Simulation summary

monoclinic hafnium dioxide in P21/c, Al_Hf–Ba_Hf complex by PBE0 (remark: the host may rearrange around Al_Hf–Ba_Hf(0); the host may rearrange around Ba_Hf(0)) → pair binding energy (energy cost of separating the pair) for (Al_Hf–Ba_Hf) (q = 0) formed from Al_Hf (q = 0) + Ba_Hf (q = 0) 2.06 eV
alpha-quartz silicon(IV) oxide in P3221, Mg_Si–Zr_Si complex by HSE06 (remark: Mg_Si–Zr_Si(0) has rearranged away from the named sites; the host may rearrange around Mg_Si–Zr_Si(0); the host may rearrange around Mg_Si(0)) → pair binding energy (energy cost of separating the pair) for neutral defects 2.06 eV
zirconium(IV) silicate (ZrSiO4) in I41/amd, F_O–Va_Si complex by HSE06 (remark: F_O–v_Si can rearrange into a lower defect; v_Si can rearrange into a lower defect) → pair binding energy (energy cost of separating the pair) for EF = Ev + Eg/2 3.27 eV
diamond cubic Si in Fd-3m, S on Si's site next to Sn on Si's site by HSE06 → pair binding energy (energy cost of separating the pair) for (S_Si–Sn_Si) (q = +2) formed from S_Si (q = +2) + Sn_Si (q = 0) 0.45 eV, pair binding energy (energy cost of separating the pair) for (S_Si–Sn_Si) (q = +1) formed from S_Si (q = +1) + Sn_Si (q = 0) 0.37 eV, pair binding energy (energy cost of separating the pair) for (S_Si–Sn_Si) (q = 0) formed from S_Si (q = 0) + Sn_Si (q = 0) 0.32 eV
sapphire (aluminium oxide), Ga_Al–N_O complex by PBE0 → pair binding energy (energy cost of separating the pair) for (Ga_Al–N_O) (q = +3) formed from Ga_Al (q = 0) + N_O (q = +3) 0.22 eV, pair binding energy (energy cost of separating the pair) for (Ga_Al–N_O) (q = +2) formed from Ga_Al (q = 0) + N_O (q = +2) 0.21 eV, pair binding energy (energy cost of separating the pair) for (Ga_Al–N_O) (q = +1) formed from Ga_Al (q = 0) + N_O (q = +1) 0.14 eV, pair binding energy (energy cost of separating the pair) for (Ga_Al–N_O) (q = 0) formed from Ga_Al (q = 0) + N_O (q = 0) 0.11 eV, pair binding energy (energy cost of separating the pair) for (Ga_Al–N_O) (q = -1) formed from Ga_Al (q = 0) + N_O (q = -1) 0.33 eV
2H-tungsten(IV) sulfide in P63/mmc, Nb_W–Va_W complex by HSE06 → pair binding energy (energy cost of separating the pair) for (Nb_W–Va_W) (q = -1) formed from Nb_W (q = -1) + Va_W (q = 0) 0.23 eV, pair binding energy (energy cost of separating the pair) for (Nb_W–Va_W) (q = -2) formed from Nb_W (q = -1) + Va_W (q = -1) -0.21 eV
indium gallium zinc oxide (InGaZnO4) in P2/m, Va_Ga–H_i complex, alloy with ordered site occupancy by HSE06 (remark: v_Ga can rearrange into a lower defect) → pair binding energy (energy cost of separating the pair) for (Va_Ga–H_i) (q = -2) formed from Va_Ga (q = -3) + H_i (q = +1) 2.71 eV
hexagonal boron nitride, Al_B–Va_B complex by PBE0 (remark: v_B can rearrange into a lower defect) → pair binding energy (energy cost of separating the pair) for (Al_B–Va_B) (q = -1) formed from Al_B (q = 0) + Va_B (q = -1) 1.42 eV
m-zirconium oxide, Sc_Zr–Si_Zr complex by PBE0 (remark: the host may rearrange around Sc_Zr–Si_Zr(+1)) → pair binding energy (energy cost of separating the pair) for (Sc_Zr–Si_Zr) (q = +1) formed from Sc_Zr (q = 0) + Si_Zr (q = +1) 0.30 eV
zinc-blende gallium monoarsenide, N_As–O_As complex by HSE06 (remark: the host may rearrange around N_As–O_As(-1); the host may rearrange around O_As(-1)) → pair binding energy (energy cost of separating the pair) for n-type limit, EF = Ec 0.40 eV
hexagonal gallium mononitride, As_N–Cd_Ga complex by HSE06 (remark: As_N–Cd_Ga can rearrange into a lower defect) → pair binding energy (energy cost of separating the pair) for (As_N–Cd_Ga) (q = +1) formed from As_N (q = +1) + Cd_Ga (q = 0) 0.95 eV, pair binding energy (energy cost of separating the pair) for (As_N–Cd_Ga) (q = 0) formed from As_N (q = 0) + Cd_Ga (q = 0) 0.85 eV, pair binding energy (energy cost of separating the pair) for (As_N–Cd_Ga) (q = -1) formed from As_N (q = 0) + Cd_Ga (q = -1) -0.19 eV
CuAu-I ordered InGaAs2, S_As–S_As complex, alloy with ordered site occupancy by HSE06 → pair binding energy (energy cost of separating the pair) for (S_As–S_As) (q = +2) formed from S_As (q = +1) + S_As (q = +1) -0.24 eV
4H-SiC in P63mc, Ga on Si's site next to a vacancy of Si by HSE06 (remark: Ga_Si–v_Si(0) can rearrange into a lower defect; Ga_Si–v_Si can rearrange into a lower defect; v_Si can rearrange into a lower defect) → pair binding energy (energy cost of separating the pair) for p-type limit, EF = Ev 0.36 eV, pair binding energy (energy cost of separating the pair) for neutral defects 0.36 eV
zinc-blende indium monophosphide, Sn_In–Va_P complex by HSE06 → pair binding energy (energy cost of separating the pair) for (Sn_In–Va_P) (q = +2) formed from Sn_In (q = +1) + Va_P (q = +1) 0.20 eV, pair binding energy (energy cost of separating the pair) for (Sn_In–Va_P) (q = 0) formed from Sn_In (q = +1) + Va_P (q = -1) 0.76 eV
bixbyite indium sesquioxide in Ia-3, F_O–Zn_In complex by r²SCAN → pair binding energy (energy cost of separating the pair) for (F_O–Zn_In) (q = +1) formed from F_O (q = +1) + Zn_In (q = 0) 0.42 eV, pair binding energy (energy cost of separating the pair) for (F_O–Zn_In) (q = 0) formed from F_O (q = +1) + Zn_In (q = -1) 0.73 eV
α-germanium, Al_Ge–Li_i complex by HSE06 → pair binding energy (energy cost of separating the pair) for (Al_Ge–Li_i) (q = 0) formed from Al_Ge (q = -1) + Li_i (q = +1) 0.34 eV
wurtzite zinc monoxide, Ag_Zn–Li_Zn complex by r²SCAN (remark: Li_Zn probably holds its hole too weakly here) → pair binding energy (energy cost of separating the pair) for (Ag_Zn–Li_Zn) (q = 0) formed from Ag_Zn (q = +1) + Li_Zn (q = -1) 0.40 eV, pair binding energy (energy cost of separating the pair) for (Ag_Zn–Li_Zn) (q = -1) formed from Ag_Zn (q = 0) + Li_Zn (q = -1) 0.14 eV, pair binding energy (energy cost of separating the pair) for (Ag_Zn–Li_Zn) (q = -2) formed from Ag_Zn (q = -1) + Li_Zn (q = -1) -0.41 eV
β-gallia, Ca_Ga–Va_Ga complex by HSE06 (remark: Ca_Ga–v_Ga(+3) can rearrange into a lower defect; the host may rearrange around Ca_Ga–v_Ga(+3); Ca_Ga–v_Ga can rearrange into a lower defect; v_Ga(+2) can rearrange into a lower defect; the host may rearrange around v_Ga(+2); v_Ga can rearrange into a lower defect) → pair binding energy (energy cost of separating the pair) for Fermi level at the host's own trapped hole's level 1.18 eV
cubic yttrium(III) oxide in Ia-3, Zr_Y–Va_Y complex by HSE06 (remark: the host may rearrange around Zr_Y–v_Y(+2); the host may rearrange around v_Y(+2); a lower state of v_Y(+2) may be missing) → pair binding energy (energy cost of separating the pair) for Fermi level at the host's own trapped hole's level -0.44 eV
hafnon (hafnium(IV) silicate), Si_Hf–Va_O complex by HSE06 → pair binding energy (energy cost of separating the pair) for EF = Ev + Eg/2 0.74 eV, pair binding energy (energy cost of separating the pair) for neutral defects 0.43 eV
rutile tin(IV) oxide in P42/mnm, Va_O–Va_Sn complex by HSE06 (remark: v_O–v_Sn can rearrange into a lower defect; v_Sn can rearrange into a lower defect) → pair binding energy (energy cost of separating the pair) for (Va_O–Va_Sn) (q = -1) formed from Va_O (q = +2) + Va_Sn (q = -3) 4.27 eV, pair binding energy (energy cost of separating the pair) for (Va_O–Va_Sn) (q = -2) formed from Va_O (q = +1) + Va_Sn (q = -3) 4.75 eV